Crystal & Space group & System & Theory & Remark & Seebeck coefficient at 300 K and a carrier concentration of 1e+18 cm⁻³ [uV/K] & Seebeck coefficient at 300 K and a carrier concentration of 1e+19 cm⁻³ [uV/K] & Seebeck coefficient at 300 K and a carrier concentration of 1e+20 cm⁻³ [uV/K] & Seebeck coefficient at 300 K and a carrier concentration of 1e+21 cm⁻³ [uV/K] \\
\hline
CaAg2PdF6 & C2/m & electrons & r2SCAN + SOC & The undoped crystal's own electrons and holes change the coefficient by 10 μV/K or more up to 10¹⁸ per cm³ at 900 K, and the second set's often at heavier doping and lower temperature too. Those values hang on the gap, and on giving electrons and holes the same relaxation time. r2SCAN usually makes a gap too narrow. HSE06 gives these bands a gap of 3.35 eV; The electrons are so heavy that they may hop rather than move in bands, which the calculation assumes & -814 & -616 & -417 & -217 \\
ordered Sr$_{0.25}$Ca$_{0.75}$HfO$_3$ & Pm, No. 6 & hole-type charge carriers & HSE06 + SOC & - & 624 & 428 & 247 & 112 \\